First-principles data

r²SCAN gives CdSO4 (Cmcm) a volume of the conventional unit cell (Z = 4) of 315.6 Å³. r²SCAN predicts that Sc<sub>3</sub>MgIn (Cmcm, #63) has a conventional cell volume (Z = 4) of 460.6 Å³. MACE-MPA-0 (machine-learned potential) gives CuZnO<sub>2</sub> (R3m, #160) a conventional cell volume (hexagonal axes, Z = 3) of 145.3 Å³ and a volume per atom of 12.11 Å³. optB88-vdW predicts that rock-salt TiN (Fm-3m) has a unit-cell volume (Z = 4) of 76.51 Å³. HISS gives TaCr<sub>2</sub>Mn (F-43m, #216) a unit cell volume of 201.5 Å³, a number of atoms in the cell of 16 and a volume per atom of 12.59 Å³. PBE predicts that Hf<sub>2</sub>Zr<sub>3</sub>SiCN<sub>3</sub> (Imm2, #44) has a conventional cell volume (20 atoms) of 273.7 Å³. PET-OMat-S (machine-learned potential) gives Laves phase CsBi<sub>2</sub> a volume of the unit cell (24 atoms) of 951.1 Å³ and a volume per atom of 39.63 Å³. r²SCAN gives Zr<sub>3</sub>ZnIn<sub>2</sub> (P4/mmm, #123) a unit-cell volume of 124.2 Å³ and a number of atoms in the cell of 6. r²SCAN gives Hf<sub>2</sub>ZrAl (Pmm2, #25) a volume of the unit cell of 83.47 Å³ and a number of formula units Z of 1. HSE06 predicts that Bi<sub>3</sub>GaO (Pm-3m, #221) has a unit cell volume (Z = 1) of 121.0 Å³. r²SCAN predicts that Ba<sub>7</sub>Pt<sub>3</sub> (P6<sub>3</sub>mc, #186) has a unit cell volume (Z = 2) of 805.6 Å³ and a volume per atom of 40.28 Å³. r²SCAN gives Ti<sub>5</sub>SiSb<sub>2</sub> (Cmcm, #63) a cell volume (Z = 4) of 565.4 Å³ and a volume per atom of 17.67 Å³. rVV10 predicts that Ga<sub>2</sub>SnI<sub>6</sub> (R3, #146) has a volume of the conventional unit cell (hexagonal axes, Z = 3) of 1083 Å³. PBEsol gives PtRu<sub>3</sub> (R-3m, #166) a conventional cell volume (hexagonal axes) of 165.2 Å³ and a number of formula units Z of 3. BLYP predicts that PbClBr (P4/nmm, #129) has a unit cell volume of 205.7 Å³ and a number of atoms in the cell of 6. PBEsol predicts that TaCr<sub>8</sub> (I4/mmm, #139) has a conventional cell volume of 214.1 Å³ and a number of atoms in the cell of 18. PBEsol predicts that 3R-LaCuO<sub>2</sub> has a unit cell volume (hexagonal axes) of 212.3 Å³ and a number of formula units Z of 3. HSE06+D3 predicts that AuAlSnTe<sub>4</sub> (Imma, #74) has a cell volume V (28 atoms) of 752.4 Å³ and a volume per atom of 26.87 Å³. rev-vdW-DF2 gives Hg3S2O6 (P-1) a cell volume V of 191.9 Å³ and a number of atoms in the cell of 11. PET-OMat-S (machine-learned potential) gives RuNiSi4 (P4/mmm) a unit cell volume of 85.73 Å³ and a number of atoms in the cell of 6. rVV10 gives ordered Ge<sub>1.5</sub>Si<sub>0.5</sub>C (P3m1, #156) a cell volume V (6 atoms) of 96.53 Å³. PBEsol predicts that Ti<sub>4</sub>TaWAl<sub>6</sub> (C2/m, #12) has a unit cell volume (Z = 2) of 375.6 Å³. r²SCAN predicts that Hf3Os2Hg2 (I4/mmm) has a unit cell volume (Z = 2) of 266.3 Å³ and a volume per atom of 19.02 Å³. HSE06 predicts that WMo<sub>5</sub>N<sub>3</sub> (P3m1, #156) has a cell volume V of 105.7 Å³ and a number of atoms in the cell of 9. PBE predicts that Zr<sub>4</sub>CoCu (I422, #97) has a volume of the unit cell of 223.5 Å³, a number of formula units Z of 2 and a volume per atom of 18.63 Å³. N12 gives MgZrZn (P4/nmm, #129) a cell volume (Z = 2) of 114.8 Å³ and a volume per atom of 19.13 Å³. r²SCAN gives AlSnTe2 (P4/mmm) a cell volume of 115.4 Å³ and a number of formula units Z of 1. PBEsol predicts that ZnSnSSe (R-3m) has a unit cell volume (hexagonal axes) of 500.1 Å³ and a number of atoms in the cell of 24. LDA predicts that gamma-zirconium monohydride has a volume of the unit cell of 49.55 Å³ and a number of formula units Z of 2. EAM (force field) predicts that W<sub>2</sub>PtPd<sub>3</sub> (Pmm2, #25) has a unit-cell volume of 96.52 Å³, a number of formula units Z of 1 and a volume per atom of 16.09 Å³. PET-MAD-S 1.6 (machine-learned potential) gives ScIn<sub>2</sub>Te<sub>4</sub> (Imma, #74) a unit cell volume of 943.8 Å³ and a number of atoms in the cell of 28. r2SCAN+rVV10 predicts that BiSbO<sub>2</sub>F<sub>2</sub> (Pnma, #62) has a unit cell volume of 343.2 Å³ and a number of formula units Z of 4.